Computed values

inverse Heusler Mn2NiGa (F-43m) / DFT (r2SCAN) / volume of the conventional unit cell: 207.0 Å³ / number of atoms in the cell: 16
MgSc3Ru2 (P4/mmm) / DFT (r2SCAN) / volume of the unit cell (6 atoms): 113.4 Å³
CsNaTe (P4/nmm) / r²SCAN+rVV10 / conventional cell volume (Z = 2): 237.1 Å³
SnWO5 (Pmm2) / CHGNet 0.3.0 (machine-learned potential) / volume of the conventional unit cell: 184.7 Å³ / number of atoms in the cell: 14